Simulation summary

Q: What does HSE06 give for Zr2VIn in P4/mmm?
A: The unit cell volume is 80.73 Å³ and the number of formula units Z is 1.

Task: estimate the r2SCAN+rVV10 result for BaPtSb2 in Cmcm.
Answer: conventional cell volume 445.3 Å³, number of formula units Z 4 and volume per atom 27.83 Å³